DFT results

Task: estimate the rev-vdW-DF2 result for Te (space group No. 4).
Answer: unit cell volume (4 atoms) 145.7 Å³ and volume per atom 36.44 Å³

Task: estimate the r2SCAN result for AuCr2Se4 (space group No. 227).
Answer: unit cell volume (56 atoms) 1202 Å³ and volume per atom 21.46 Å³

Q: What does optB88-vdW give for HgP2 (space group Pna21)?
A: The unit cell volume is 279.9 Å³ and the number of atoms in the cell is 12.

Q: What does r2SCAN give for Al8SrK7O15N (space group No. 2)?
A: The unit cell volume is 909.4 Å³ and the number of formula units Z is 2.

Task: estimate the LDA result for baghdadite (ZrCa3Si2O9).
Answer: unit cell volume (60 atoms) 749.4 Å³ and volume per atom 12.49 Å³

Task: estimate the r2SCAN result for SnPtPd2 (space group No. 123).
Answer: unit cell volume (Z = 1) 64.40 Å³ and volume per atom 16.10 Å³

Q: What does r2SCAN give for AgAsO3 (space group Pnn2)?
A: The unit cell volume (60 atoms) is 676.2 Å³.

Q: What does MACE-MPA-0 (machine-learned potential) give for Pt2PdSi4 (space group No. 166)?
A: The unit cell volume (hexagonal axes, Z = 3) is 336.7 Å³.

Q: What does optB86b-vdW give for ZrLaN2 (space group No. 166)?
A: The unit cell volume (hexagonal axes, 12 atoms) is 173.8 Å³.

Q: What does PBEsol give for CaSi2O5 (space group No. 63)?
A: The unit cell volume (32 atoms) is 407.2 Å³.

Task: estimate the PBEsol result for PtPdGe (space group No. 6).
Answer: unit cell volume 135.1 Å³ and number of formula units Z 3

Q: What does PBE+D4 give for rocksalt LaP (space group No. 225)?
A: The unit cell volume (8 atoms) is 217.0 Å³ and the volume per atom is 27.12 Å³.